Simulation summary

Calculations on CoNi3H (Pm-3m) with GGA-PBEsol yield a ρ of 8.92 g/cm³ and a density of states at the Fermi level of 1.42 per eV per atom. With rev-vdW-DF2, we obtain for SrSbSeF (C2/m, #12) a ρ of 5.27 g/cm³ and a density of states at the Fermi level of 0.01 per eV per atom. With r2SCAN+rVV10, we obtain for SnPbS2 (Pmc2_1, #26) a ρ of 6.42 g/cm³, a decomposition energy ΔEd (compound minus competing phases) of -2 meV atom⁻¹ and a cohesive energy of 3.78 eV per atom. Experimentally, SnPbS2 (teallite, Pnma) has a density of 6.57 g/cm³ (calculated from X-ray cell). With r2SCAN+D4, we obtain for LiCuGe3Te4 (R3m) a ρ of 5.88 g/cm³ and a decomposition energy ΔEd (compound minus competing phases) of 91 meV atom⁻¹. With r²SCAN, we obtain for Gd2Na4O5 (I4/mmm, #139) a ρ of 3.91 g/cm³, a decomposition energy ΔEd (compound minus competing phases) of 167 meV atom⁻¹ and a cohesive energy of 4.76 eV per atom. With r²SCAN, we obtain for AlRuU (P-62m, #189) a ρ of 11.01 g/cm³, a decomposition energy ΔEd (compound minus competing phases) of 46 meV atom⁻¹, a cohesive energy of 5.59 eV per atom and a density of states at the Fermi level of 1.03 per eV per atom. With GGA-PBEsol, we obtain for RhLiN (P-6m2, #187) a ρ of 5.85 g/cm³ and a density of states at the Fermi level of 0.46 per eV per atom. Calculations on Tm2CaO4 (Fd-3m, #227) with r2SCAN+rVV10 yield a ρ of 7.03 g/cm³ and a decomposition energy ΔEd (compound minus competing phases) of 52 meV atom⁻¹. Calculations on MnHgBr4 (R-3m, #166) with r2SCAN+rVV10 yield a ρ of 5.68 g/cm³, a decomposition energy ΔEd (compound minus competing phases) of 17 meV atom⁻¹ and a cohesive energy of 2.55 eV per atom. With r²SCAN, we obtain for CrNaTe2 (P-3m1, #164) a ρ of 5.20 g/cm³, a decomposition energy ΔEd (compound minus competing phases) of -48 meV atom⁻¹ and a cohesive energy of 3.04 eV per atom. With r²SCAN, we obtain for Os2NiTa (P4/mmm, #123) a ρ of 18.39 g/cm³, a cohesive energy of 7.44 eV per atom and a density of states at the Fermi level of 0.71 per eV per atom. Calculations on rock-salt europium sulfide with GGA-PBE yield a ρ of 6.10 g/cm³, a decomposition energy ΔEd (compound minus competing phases) of -478 meV atom⁻¹, a cohesive energy of 4.68 eV per atom and a density of states at the Fermi level of 0.51 per eV per atom. As measured, it has a density of 5.7 g/cm³ (cubic) and a cohesive energy of 204.8 kcal/mol (298 K). With r²SCAN, we obtain for CdPt2Ca2 (Immm, #71) a ρ of 8.69 g/cm³, a decomposition energy ΔEd (compound minus competing phases) of -25 meV atom⁻¹, a cohesive energy of 4.21 eV per atom and a density of states at the Fermi level of 0.41 per eV per atom. With r2SCAN+rVV10, we obtain for TiPdS2 (P3m1, #156) a ρ of 5.21 g/cm³, a decomposition energy ΔEd (compound minus competing phases) of 157 meV atom⁻¹ and a cohesive energy of 4.90 eV per atom. With GGA-PBEsol, we obtain for Al2ZnLi2O5 (P2_1, #4) a ρ of 3.40 g/cm³. Calculations on corundum-type titanium(III) oxide (R-3c, #167) with r2SCAN+rVV10 yield a ρ of 4.66 g/cm³, a decomposition energy ΔEd (compound minus competing phases) of 19 meV atom⁻¹, a cohesive energy of 6.90 eV per atom and a density of states at the Fermi level of 0.22 per eV per atom. In the lab, it shows a density of 4.6 g/cm³ (hexagonal, theoretical density) and a cohesive energy of 6.641 eV per atom (heats of formation). Calculations on BiRh2Mn (Fm-3m, #225) with r²SCAN yield a ρ of 11.72 g/cm³, a decomposition energy ΔEd (compound minus competing phases) of 106 meV atom⁻¹, a cohesive energy of 4.30 eV per atom and a density of states at the Fermi level of 0.40 per eV per atom. With r²SCAN, we obtain for TaIrSn (F-43m) a ρ of 13.75 g/cm³, a decomposition energy ΔEd (compound minus competing phases) of -182 meV atom⁻¹ and a cohesive energy of 6.73 eV per atom. With GGA-PBE, we obtain for BiCdLaO (P4/nmm, #129) a ρ of 8.10 g/cm³, a decomposition energy ΔEd (compound minus competing phases) of 40 meV atom⁻¹ and a cohesive energy of 4.29 eV per atom. Calculations on Hg3WO6 (R-3) with r²SCAN yield a ρ of 4.80 g/cm³, a decomposition energy ΔEd (compound minus competing phases) of 179 meV atom⁻¹ and a cohesive energy of 3.65 eV per atom. With r²SCAN, we obtain for MgNaN (Pnma, #62) a ρ of 2.78 g/cm³, a decomposition energy ΔEd (compound minus competing phases) of 143 meV atom⁻¹ and a cohesive energy of 2.93 eV per atom. Calculations on Pb4NbSe2 (P3m1, #156) with GGA-PBEsol yield a ρ of 9.71 g/cm³ and a density of states at the Fermi level of 0.41 per eV per atom. Calculations on BiAuCs2 (Pmma, #51) with r2SCAN+rVV10 yield a ρ of 5.34 g/cm³, a decomposition energy ΔEd (compound minus competing phases) of 123 meV atom⁻¹ and a cohesive energy of 2.38 eV per atom. Calculations on FeRuBr3Cl3 (P3) with r2SCAN+U yield a ρ of 3.89 g/cm³. With GGA-PBE, we obtain for Mn5Li2F12 (C2/m, #12) a ρ of 3.42 g/cm³, a decomposition energy ΔEd (compound minus competing phases) of 47 meV atom⁻¹ and a cohesive energy of 4.34 eV per atom. With r2SCAN+rVV10, we obtain for TaNI2 (Imm2) a ρ of 6.72 g/cm³, a decomposition energy ΔEd (compound minus competing phases) of 427 meV atom⁻¹ and a cohesive energy of 4.43 eV per atom. Calculations on CsRb2(BF4)F2 (P-4m2) with r²SCAN yield a ρ of 3.26 g/cm³, a decomposition energy ΔEd (compound minus competing phases) of 82 meV atom⁻¹ and a cohesive energy of 4.36 eV per atom. With r2SCAN+rVV10, we obtain for calcium indium sulfide (Imma, #74) a ρ of 3.94 g/cm³, a decomposition energy ΔEd (compound minus competing phases) of 49 meV atom⁻¹ and a cohesive energy of 4.04 eV per atom. Measurements on CaIn2S4 (spinel, Fd-3m) find a density of 4.1 g/cm³. With r²SCAN, we obtain for Cs4PbSF4 (Cm) a ρ of 4.89 g/cm³, a decomposition energy ΔEd (compound minus competing phases) of 53 meV atom⁻¹ and a cohesive energy of 3.57 eV per atom. With GGA-PBE, we obtain for TiCr2Si6 (C222) a ρ of 4.67 g/cm³, a decomposition energy ΔEd (compound minus competing phases) of 54 meV atom⁻¹, a cohesive energy of 4.92 eV per atom and a density of states at the Fermi level of 0.60 per eV per atom. With r2SCAN+rVV10, we obtain for platinum disulfide (Pbca, #61) a ρ of 7.19 g/cm³ and a cohesive energy of 4.46 eV per atom. Experimentally, PtS2 (P-3m1) has a cohesive energy of 4.25 eV per atom (heats of formation). Experimentally, PtS2 (hexagonal, P-3m1) has a density of 7.66 g/cm³ (powder). With r²SCAN, we obtain for CaRhCuZn3 (P-6m2) a ρ of 6.79 g/cm³, a cohesive energy of 3.02 eV per atom and a density of states at the Fermi level of 0.367 per eV per atom.